Computed values

Task: estimate the r2SCAN result for TiW (011) [Pmmn] (top layer half a plane of Ti, then TiW).
Answer: surface formation energy 2.51 J/m^2